Simulation summary

tripotassium tetracyanocuprate (space group R3c)
functional: r2SCAN shifted to the HSE06 gap
n(0): 1.62
electronic dielectric constant: 2.64
real refractive index (589 nm): 1.65
Δn (long-wavelength limit): 0.015
birefringence at 589 nm: 0.017
Abbe's number: 33
lab value: refractive index = 1.5215 (at 589 nm, 298 K)

K2PdCl4F2 (space group I4/mmm)
functional: r2SCAN shifted to the HSE06 gap
n(0): 1.88
electronic dielectric constant: 3.55
real refractive index (589 nm): 1.99
Δn (long-wavelength limit): 0.265
birefringence at 589 nm: 0.357
energy at which direct absorption first reaches 1 per micrometre: 3.21 eV

Na2MgPo2 (space group Ibam)
functional: r2SCAN+rVV10 shifted to the HSE06 gap
n(0): 2.46
electronic dielectric constant: 6.04
real refractive index (589 nm): 2.81
Δn (long-wavelength limit): 0.042
birefringence at 589 nm: 0.046
energy at which direct absorption first reaches 1 per micrometre: 1.92 eV

KIn2AcBr6 (space group R3)
functional: r2SCAN+rVV10 shifted to the HSE06 gap
n(0): 1.93
electronic dielectric constant: 3.73
real refractive index (589 nm): 2.01
Δn (long-wavelength limit): 0.026
birefringence at 589 nm: 0.029
Abbe's number: 16

LiBa2Si3 (space group Fddd)
functional: r2SCAN shifted to the HSE06 gap
n(0): 4.43
electronic dielectric constant: 19.6
real refractive index (589 nm): 3.41
Δn (long-wavelength limit): 0.821
birefringence at 589 nm: 0.316
energy at which direct absorption first reaches 1 per micrometre: 0.42 eV

Ba3MoO6 (space group R-3)
functional: r2SCAN shifted to the HSE06 gap
n(0): 2.05
electronic dielectric constant: 4.21
real refractive index (589 nm): 2.13
Δn (long-wavelength limit): 0.026
birefringence at 589 nm: 0.028
Abbe's number: 18

Pb5(AsO4)3Cl (space group P63/m)
functional: r2SCAN shifted to the HSE06 gap
n(0): 2.07
electronic dielectric constant: 4.28
real refractive index (589 nm): 2.13
Δn (long-wavelength limit): 0.012
birefringence at 589 nm: 0.013
Abbe's number: 26
lab value: refractive index = 2.1 (mimetite, at 589 nm, mineral), size of the birefringence = 0.015 (mimetite, single crystal, at 589 nm)

Li4Ce3Se8 (space group R-3m)
functional: r2SCAN+rVV10 shifted to the HSE06 gap
n(0): 2.61
electronic dielectric constant: 6.79
real refractive index (589 nm): 3.35
Δn (long-wavelength limit): 0.253
birefringence at 589 nm: 0.633
energy at which direct absorption first reaches 1 per micrometre: 1.88 eV

C7H6FNO (space group P2_1/c)
functional: r2SCAN+rVV10 shifted to the HSE06 gap
n(0): 1.74
electronic dielectric constant: 3.01
real refractive index (589 nm): 1.78
Δn (long-wavelength limit): 0.293
birefringence at 589 nm: 0.324
Abbe's number: 23

BaAgBiS3 (space group P2_1/m)
functional: r2SCAN+rVV10 shifted to the HSE06 gap
n(0): 2.75
electronic dielectric constant: 7.54
real refractive index (589 nm): 3.02
Δn (long-wavelength limit): 0.116
birefringence at 589 nm: 0.156
energy at which direct absorption first reaches 1 per micrometre: 2.58 eV

Lu2CI2 (space group R-3m)
functional: r2SCAN shifted to the HSE06 gap + spin-orbit coupling
n(0): 2.79
electronic dielectric constant: 7.81
real refractive index (589 nm): 3.04
Δn (long-wavelength limit): 0.270
birefringence at 589 nm: 0.165
energy at which direct absorption first reaches 1 per micrometre: 1.70 eV

CsPaAs2 (space group R-3m)
functional: r2SCAN+rVV10 shifted to the HSE06 gap
n(0): 3.03
electronic dielectric constant: 9.19
real refractive index (589 nm): 5.06
Δn (long-wavelength limit): 0.582
birefringence at 589 nm: 2.374
energy at which direct absorption first reaches 1 per micrometre: 1.94 eV

Rb2ZnH4 (space group Pnma)
functional: r2SCAN shifted to the HSE06 gap
n(0): 1.70
electronic dielectric constant: 2.89
real refractive index (589 nm): 1.74
Δn (long-wavelength limit): 0.002
birefringence at 589 nm: 0.003
Abbe's number: 25

AgTiF5 (space group Immm)
functional: r2SCAN shifted to the HSE06 gap
n(0): 1.64
electronic dielectric constant: 2.70
real refractive index (589 nm): 1.69
Δn (long-wavelength limit): 0.158
birefringence at 589 nm: 0.201
Abbe's number: 16

NbVO4 (space group P2_1/c)
functional: r2SCAN+U shifted to the HSE06 gap
n(0): 2.42
electronic dielectric constant: 5.86
real refractive index (589 nm): 2.69
Δn (long-wavelength limit): 0.092
birefringence at 589 nm: 0.169
energy at which direct absorption first reaches 1 per micrometre: 2.14 eV

cobalt gallate (space group P4_122)
functional: r2SCAN+U shifted to the HSE06 gap
n(0): 1.95
electronic dielectric constant: 3.80
real refractive index (589 nm): 1.99
Δn (long-wavelength limit): 0.011
birefringence at 589 nm: 0.013
Abbe's number: 33
lab value: CoGa2O4 (spinel, Fd-3m): refractive index = 1.98 (single crystal, at 800 nm, ellipsometry)

HgThF6 (space group Fm-3m)
functional: r2SCAN shifted to the HSE06 gap
n(0): 1.43
electronic dielectric constant: 2.05
real refractive index (589 nm): 1.44
Abbe's number: 58
energy at which direct absorption first reaches 1 per micrometre: 6.21 eV
computed absorption onset relative to the band gap: 0.51 eV

iron(II) telluride (space group Cmme)
functional: r2SCAN+rVV10 shifted to the HSE06 gap
n(0): 3.41
electronic dielectric constant: 11.6
real refractive index (589 nm): 4.60
Δn (long-wavelength limit): 0.642
birefringence at 589 nm: 1.905
energy at which direct absorption first reaches 1 per micrometre: 1.18 eV

HgHfSe2 (space group R3m)
functional: r2SCAN+rVV10 shifted to the HSE06 gap
n(0): 3.25
electronic dielectric constant: 10.5
real refractive index (589 nm): 4.15
Δn (long-wavelength limit): 0.272
birefringence at 589 nm: 1.216
energy at which direct absorption first reaches 1 per micrometre: 1.03 eV

stibiocolumbite (NbSbO4)
functional: r2SCAN shifted to the HSE06 gap
n(0): 2.31
electronic dielectric constant: 5.33
real refractive index (589 nm): 2.41
Δn (long-wavelength limit): 0.039
birefringence at 589 nm: 0.045
Abbe's number: 17
lab value: refractive index = 2.3977 (stibiocolumbite, single crystal, at 589 nm, least principal value)

NH4Ho(SO4)2·H2O (space group P2_1/c)
functional: r2SCAN shifted to the HSE06 gap
n(0): 1.60
electronic dielectric constant: 2.57
real refractive index (589 nm): 1.61
Δn (long-wavelength limit): 0.024
birefringence at 589 nm: 0.025
Abbe's number: 79

lead hexathiohypodiphosphate (space group P2_1/c)
functional: r2SCAN shifted to the HSE06 gap + spin-orbit coupling
n(0): 2.73
electronic dielectric constant: 7.47
real refractive index (589 nm): 3.01
Δn (long-wavelength limit): 0.067
birefringence at 589 nm: 0.069
Abbe's number: 6.8

Sr2IrNbO6 (space group P2_1/m)
functional: r2SCAN shifted to the HSE06 gap
n(0): 2.50
electronic dielectric constant: 6.23
real refractive index (589 nm): 2.75
Δn (long-wavelength limit): 0.198
birefringence at 589 nm: 0.288
energy at which direct absorption first reaches 1 per micrometre: 2.61 eV

BaAgCuF6 (space group P312)
functional: r2SCAN shifted to the HSE06 gap
n(0): 1.95
electronic dielectric constant: 3.79
Δn (long-wavelength limit): 0.464
birefringence at 589 nm: 1.218
energy at which direct absorption first reaches 1 per micrometre: 1.46 eV

RbAgCuBr6 (space group Cm)
functional: r2SCAN+rVV10 shifted to the HSE06 gap
n(0): 4.15
electronic dielectric constant: 17.2
real refractive index (589 nm): 1.86
Δn (long-wavelength limit): 3.811
birefringence at 589 nm: 1.196
energy at which direct absorption first reaches 1 per micrometre: 0.79 eV

SrThAs2 (space group R-3m)
functional: r2SCAN+rVV10 shifted to the HSE06 gap
n(0): 3.36
electronic dielectric constant: 11.3
real refractive index (589 nm): 3.47
Δn (long-wavelength limit): 0.258
birefringence at 589 nm: 0.504
energy at which direct absorption first reaches 1 per micrometre: 1.17 eV

C15H14FNO4 (space group Pc)
functional: r2SCAN+rVV10 shifted to the HSE06 gap
n(0): 1.69
electronic dielectric constant: 2.87
real refractive index (589 nm): 1.72
Δn (long-wavelength limit): 0.148
birefringence at 589 nm: 0.162
Abbe's number: 34

Fr4RbBr5 (space group Immm)
functional: r2SCAN+rVV10 shifted to the HSE06 gap
n(0): 1.65
electronic dielectric constant: 2.71
real refractive index (589 nm): 1.67
Δn (long-wavelength limit): 0.002
birefringence at 589 nm: 0.002
Abbe's number: 37

TlNpTiO6 (space group P312)
functional: r2SCAN shifted to the HSE06 gap
n(0): 2.24
electronic dielectric constant: 5.01
real refractive index (589 nm): 2.42
Δn (long-wavelength limit): 0.190
birefringence at 589 nm: 0.222
energy at which direct absorption first reaches 1 per micrometre: 2.35 eV

LiMoO2 (space group R-3m)
functional: r2SCAN+U shifted to the HSE06 gap
n(0): 2.30
electronic dielectric constant: 5.29
real refractive index (589 nm): 2.42
Δn (long-wavelength limit): 0.273
birefringence at 589 nm: 0.365
Abbe's number: 12

Na2Sc2HfSe6 (space group C2/m)
functional: r2SCAN+rVV10 shifted to the HSE06 gap
n(0): 2.59
electronic dielectric constant: 6.69
real refractive index (589 nm): 2.89
Δn (long-wavelength limit): 0.294
birefringence at 589 nm: 0.483
energy at which direct absorption first reaches 1 per micrometre: 2.72 eV

Ca4BiSbS (space group I4mm)
functional: r2SCAN+rVV10 shifted to the HSE06 gap
n(0): 2.96
electronic dielectric constant: 8.79
real refractive index (589 nm): 3.87
Δn (long-wavelength limit): 0.172
birefringence at 589 nm: 0.536
energy at which direct absorption first reaches 1 per micrometre: 1.74 eV